{"compound": "2H-GaS", "system": "chlorine substituting for sulfur, under the most favorable growth conditions for the defect", "method": "r²SCAN+rVV10 with HSE06 band edges", "formation energy with the Fermi level at midgap [eV]": 1.08}
{"compound": "ordered In0.5Ga0.5O", "space_group": "R-3m, rhombohedral", "system": "evaluated at temperature T = 300 K", "method": "r2SCAN meta-GGA", "frequency at 50% cumulative lattice thermal conductivity [cm^-1]": 88, "frequency at 90% cumulative lattice thermal conductivity [cm^-1]": 230}
{"compound": "Y2Au2Zn", "space_group": "P4/mbm, tetragonal", "method": "r2SCAN meta-GGA", "enthalpy of formation [eV atom⁻¹]": -0.74}
{"compound": "aluminum-oxygen glass (40 at.% Al and 60 at.% O)", "system": "cadmium substituting for aluminum", "method": "HSE06 hybrid DFT", "remark": "this method missed its lab check; a learned potential made the glass; only 2 of 6 sites gave a value", "standard deviation of the vertical -1 → 0 trap level above the valence band edge, taken over sites [eV]": 0.25}
{"compound": "TaO2F", "space_group": "Imma, orthorhombic", "system": "mobile holes (h⁺)", "method": "r²SCAN + SOC", "thermopower at 300 K for a doping level of 1e+18 cm⁻³ [μV/K]": 700, "thermopower at 300 K for a doping level of 1e+19 cm⁻³ [μV/K]": 501, "thermopower at 300 K for a doping level of 1e+20 cm⁻³ [μV/K]": 303, "thermopower at 300 K for a doping level of 1e+21 cm⁻³ [μV/K]": 113}
{"compound": "B2Al4Sb3As3", "space_group": "P3m1", "method": "HSEsol", "calculated minimum direct energy gap [eV]": 0.629}
{"compound": "AuPdIn2", "space_group": "Pm, monoclinic", "method": "SevenNet-0 (machine-learned potential)", "remark": "doubtful", "lowest optical phonon frequency at Γ (imaginary shown as negative) [cm^-1]": 31.52}
{"compound": "Pd2B deposited on diamond (110)", "method": "r²SCAN with HSE06 band edges", "remark": "this method failed its lab check", "n-type Schottky barrier [eV]": 4.17, "p-type Schottky barrier [eV]": 1.13}
{"compound": "CsH2PO4", "space_group": "P21", "method": "r2SCAN meta-GGA", "phonon free energy at 50 K [meV per atom]": 133, "phonon free energy at 100 K [meV per atom]": 130, "phonon free energy at 200 K [meV per atom]": 117, "phonon free energy at 298 K [meV per atom]": 99, "phonon free energy at 600 K [meV per atom]": 16, "phonon free energy at 1000 K [meV per atom]": -140}
{"compound": "α-ZnSO4", "system": "carbon substituting for oxygen, 8d site (0.12, 0.07, 0.33)", "method": "r²SCAN with HSE06 band edges", "remark": "further charges may be stable; By its imaginary polar vibration the perfect crystal would distort at 0 K, and these numbers are for the undistorted form", "charge-state transition level (+1/+2) referenced to the VBM [eV]": 2.80, "charge-state transition level (+1/+2) under the CBM [eV]": 3.43, "charge-state transition level (0/+1) referenced to the VBM [eV]": 3.18, "charge-state transition level (0/+1) under the CBM [eV]": 3.05}
{"compound": "YSc2Hf3N6", "space_group": "C2/m, monoclinic", "system": "+2% biaxial strain parallel to (010)", "method": "BEEF-vdW", "electronic DOS in a window of about ±0.4 eV centered on the Fermi energy [states/eV per atom]": 0.255}
{"compound": "C10H8Br2Cl2CuN2", "space_group": "P2_1/c, monoclinic", "method": "r²SCAN+rVV10", "convex hull distance ΔE_hull [meV per atom]": 289, "atomisation energy per atom [eV atom⁻¹]": 4.70, "crystallographic density Dx [g/cm^3]": 2.33}
{"compound": "LaCo5P3", "space_group": "Cmcm", "system": "(100) surface, ending in LaCo5P3 over LaCo5P3", "method": "r2SCAN meta-GGA", "P surface-atom displacement along the outward normal, referenced to the slab center [Å]": 0.03, "La surface-atom displacement along the outward normal, referenced to the slab center [Å]": 0.03}
{"compound": "Mn9Au31", "space_group": "P4/m, tetragonal", "method": "r2SCAN meta-GGA", "slope of ln(magnetic moment) vs. ln(volume)": 0.26, "B [GPa]": 141}
{"compound": "Y2PtZn", "space_group": "Fm-3m, cubic", "method": "r2SCAN meta-GGA", "unscreened Drude ħω_p [eV]": 4.13, "lowest plasmon energy [eV]": 12.09, "plasmonic figure of merit −ε′/ε″ at 633 nm": 0.52, "solar absorptance of an opaque sample [%]": 40, "luminous transmittance of a 10 nm thick film [%]": 55, "mean interband ε″ (800–2500 nm)": 40}
{"compound": "MoSi", "space_group": "Cmcm, orthorhombic", "method": "r2SCAN meta-GGA", "imaginary part of the interband dielectric function at 0.5 eV": 36, "imaginary part of the interband dielectric function at 0.75 eV": 25, "imaginary part of the interband dielectric function at 1 eV": 20, "imaginary part of the interband dielectric function at 1.25 eV": 18, "imaginary part of the interband dielectric function at 1.5 eV": 18, "imaginary part of the interband dielectric function at 2 eV": 20}